First-principles data

Ba₃HfTa₄O₁₅ (barium hafnium tantalum oxide) in P4/mbm, no. 127 was studied in r2SCAN+rVV10 (remark: or more), where its hole mass in the heaviest direction equals 50 mₑ.